First-principles data

r2SCAN + SOC gives Ag2BaGeSe3S (P1) (remark: The undoped crystal's own electrons and holes change the coefficient by 10 μV/K or more up to 10¹⁹ per cm³ at 900 K, and the second set's often at heavier doping and lower temperature too. Those values hang on the gap, and on giving electrons and holes the same relaxation time. r2SCAN usually makes a gap too narrow. HSE06 gives these bands a gap of 1.13 eV) an intrinsic carrier concentration n_i at T = 300 K of 7.3e+13 cm^-3, an intrinsic carrier concentration n_i at T = 600 K of 7.4e+16 cm^-3 and an intrinsic carrier concentration n_i at T = 900 K of 1e+18 cm^-3.

HSE06 + SOC gives Be2GeSiP4 (I-4) an intrinsic carrier concentration n_i at T = 900 K of 3.5e+15 cm^-3.

HSE06 + SOC gives SrP (P-62m) an intrinsic carrier concentration n_i at T = 600 K of 7.7e+14 cm^-3 and an intrinsic carrier concentration n_i at T = 900 K of 6.6e+16 cm^-3.

HSE06 + SOC gives half-Heusler RuVSb an intrinsic carrier concentration n_i at T = 600 K of 1.3e+16 cm^-3 and an intrinsic carrier concentration n_i at T = 900 K of 8.2e+17 cm^-3.

HSE06 + SOC gives ScAgSeS (R3m) an intrinsic carrier concentration n_i at T = 900 K of 1.4e+15 cm^-3.

HSE06 + SOC predicts that MgP2 (Cmce) has an intrinsic carrier concentration n_i at T = 900 K of 9.4e+15 cm^-3.

HSE06 gives Rh3DyC (Pm-3m) an intrinsic carrier concentration n_i at T = 300 K of 6.7e+20 cm^-3, an intrinsic carrier concentration n_i at T = 600 K of 6.9e+20 cm^-3 and an intrinsic carrier concentration n_i at T = 900 K of 7.4e+20 cm^-3.

r2SCAN + SOC predicts that CoAuS2 (R-3m) (remark: The undoped crystal's own electrons and holes change the coefficient by 10 μV/K or more up to 10¹⁹ per cm³ at 600 K and up to 10²⁰ at 900 K, and the second set's often at heavier doping and lower temperature too. Those values, of which some even have their sign reversed, hang on the gap, and on giving electrons and holes the same relaxation time. r2SCAN usually makes a gap too narrow. HSE06 gives these bands a gap of 1.19 eV) has an intrinsic carrier concentration n_i at T = 300 K of 4.8e+15 cm^-3, an intrinsic carrier concentration n_i at T = 600 K of 1.4e+18 cm^-3 and an intrinsic carrier concentration n_i at T = 900 K of 1.4e+19 cm^-3.

HSE06 + SOC predicts that Mg2BaLi2Si2 (R-3m) has an intrinsic carrier concentration n_i at T = 300 K of 1.4e+19 cm^-3, an intrinsic carrier concentration n_i at T = 600 K of 4.3e+19 cm^-3 and an intrinsic carrier concentration n_i at T = 900 K of 8.6e+19 cm^-3.

r2SCAN + SOC predicts that TlErSe2 (R-3m) has an intrinsic carrier concentration n_i at T = 900 K of 2.8e+16 cm^-3.

r2SCAN + SOC predicts that Al3ScC3 (P63/mmc) (remark: The undoped crystal's own electrons and holes change the coefficient by 10 μV/K or more up to 10¹⁹ per cm³ at 600 K and up to 10²⁰ at 900 K, and the second set's often at heavier doping and lower temperature too. Those values, of which some even have their sign reversed, hang on the gap, and on giving electrons and holes the same relaxation time. r2SCAN usually makes a gap too narrow. HSE06 gives these bands a gap of 0.74 eV) has an intrinsic carrier concentration n_i at T = 300 K of 6.5e+16 cm^-3, an intrinsic carrier concentration n_i at T = 600 K of 3.1e+18 cm^-3 and an intrinsic carrier concentration n_i at T = 900 K of 1.5e+19 cm^-3.

r2SCAN + SOC gives Ag2GeSiTe4 (Fmm2) (remark: The undoped crystal's own electrons and holes change the coefficient by 10 μV/K or more up to 10¹⁸ per cm³ at 300 K, up to 10¹⁹ at 600 K and up to 10²⁰ at 900 K, and the second set's often at heavier doping and lower temperature too. Those values, of which some even have their sign reversed, hang on the gap, and on giving electrons and holes the same relaxation time. r2SCAN usually makes a gap too narrow. HSE06 gives these bands a gap of 0.41 eV) an intrinsic carrier concentration n_i at T = 300 K of 7.4e+17 cm^-3, an intrinsic carrier concentration n_i at T = 600 K of 6.2e+18 cm^-3 and an intrinsic carrier concentration n_i at T = 900 K of 2e+19 cm^-3.